First-principles data

With r2SCAN with spin–orbit coupling, we obtain for Sc2Hf2Co3 (space group R-3m) an orbital moments (spins along a, Hf) of -0.005 μB.
With DFT-PBEsol, we obtain for CsAuMgTe2 (space group Cmme) (+3% (010) biaxial strain) an energy relative to the unstrained cell of 4.713 meV/atom and a mean in-plane stress, positive in tension of 0.703 GPa.
Calculations on K2Sc2NpSe6 (space group C2/m) with r2SCAN+rVV10 yield an electrons per atom (filled shells, Se 4p) of 4.7 and a band centre from the valence band top (filled shells, Se 4p) of -1.69 eV.
Calculations on La2IrPd (space group P2_1/m) with DFT (r2SCAN) yield a states at Fermi level with spin-orbit coupling of 0.57 per eV per atom.
With r2SCAN+rVV10, we obtain for C10H20N2O3 (space group P1) an electrons per atom (filled shells, N 2p) of 3.8 and a band centre from the valence band top (filled shells, N 2p) of -4.73 eV.
Calculations on Ta2Si2O8(SO4) (space group Cc) with DFT (r2SCAN) yield a bulk modulus of 80 GPa.
With r2SCAN with HSE06 band edges, we obtain for Cd3Ti deposited on amorphous Al2O3 (remark: a learned potential made the glass; doubtful) a hole barrier of 4.63 eV.
With r2SCAN+rVV10, we obtain for Cs2SeI4 (space group I4/mmm) an elastic constant (C11) of 16.8 GPa, an elastic constant (C12) of 5.3 GPa, an elastic constant (C13) of 6.9 GPa, an elastic constant (C33) of 15.2 GPa, an elastic constant (C44) of 7.2 GPa and an elastic constant (C66) of 4.8 GPa.
With DFT (r2SCAN), we obtain for Cs2RbHgF5 (space group Immm) an electron density of states mass of 0.68 m_e, an effective density of conduction states at 300 K of 1.4e+19 per cm³, a distance to the next conduction band of 2.42 eV, a hole mass of 1.7 m_e, a hole density of states mass of 7.9 m_e and an effective density of valence states at 300 K of 5.5e+20 per cm³.
With PBEsol, with the gap widened to HSE06's, we obtain for chalcopyrite zinc tin phosphide (space group I-42d) an electronic permittivity with the gap widened to HSE06's of 9.9 and a static permittivity with the gap widened to HSE06's of 12.2.
With r2SCAN+rVV10, we obtain for Ba3Sn2P4 (space group P2_1/c) an elastic constant (C11) of 82.0 GPa, an elastic constant (C12) of 29.9 GPa, an elastic constant (C13) of 29.4 GPa, an elastic constant (C22) of 70.5 GPa, an elastic constant (C23) of 30.1 GPa and an elastic constant (C33) of 60.0 GPa.
With DFT (r2SCAN), we obtain for NiAl2Cr3S8 (space group R3m) an elastic constant (C11) of 160 GPa, an elastic constant (C12) of 60.8 GPa, an elastic constant (C13) of 59.8 GPa, an elastic constant (C33) of 178 GPa, an elastic constant (C44) of 47.5 GPa and an elastic constant (C14) of 5.8 GPa.
Calculations on CrIr3 (space group Pmmn) with r2SCAN with spin–orbit coupling yield a magnetic anisotropy constant of 4.60 MJ/m³ and a magnetic anisotropy energy of 1.6 meV per magnetic atom.
Calculations on CsKLiAlH6 (space group F-43m) with AM05 (remark: doubtful: the cell and its end members may not have kept one structure) yield an energy of mixing from K2LiAlH6 and Cs2LiAlH6 in the Fm-3m structure of 13.69 meV/atom.
With DFT (r2SCAN), we obtain for MgZn3O4 (space group Cm) a shear modulus of 44 GPa and a Young's modulus of 120 GPa.
With DFT (r2SCAN), we obtain for Co2N (space group Pnnm) (+3.6% shear strain between [001] and [100]) (remark: without LO-TO splitting) a highest zone-center phonon of 620 cm⁻¹.
Calculations on a configurationally random alloy of ZrxY1−xN (x = 0.5) (space group Fm-3m) with DFT (r2SCAN) yield a formation energy of -1.95 eV per atom.
With r2SCAN+rVV10, we obtain for LaHfSbO6 (space group P21/c) a formation energy of -3.06 eV per atom.
Calculations on V_Ba in BaYCuTe2Se (space group Cmcm) (at the defect's most favorable μ limit) with r2SCAN+rVV10 with HSE06 band edges yield a formation energy with Fermi level in mid gap of 0.86 eV.
Calculations on wurtzite-stannite Cu2HgSiS4 with DFT (r2SCAN) yield a switching barrier upper bound of 238 meV/atom, a polar well depth upper bound of 238 meV/atom, an ideal switching field upper bound of 42.7 MV/cm and a non-polar reference's energy above the crystal of 238 meV/atom.
Calculations on SrGe3S4 (space group Pm) (at 300 K) with DFT (r2SCAN) yield a frequency below which heat is carried (50%) of 53 cm-1 and a frequency below which heat is carried (90%) of 135 cm-1.
With r2SCAN+U, we obtain for Co2MnPaO6 (space group P1) a magnetisation of 0.40 T.
With DFT (r2SCAN), we obtain for La2Ni4InSb3 (space group P-4m2) a band centre from the Fermi level (filled shells, Sb 5p) of -3.68 eV.
With DFT (r2SCAN), we obtain for Rb3Bi2Br9 (space group P2_1/c) a r2SCAN gap without the coupling of 3.17 eV. As measured, Rb3Bi2Br9 (orthorhombic, Pnma) has a band gap of 2.62 eV.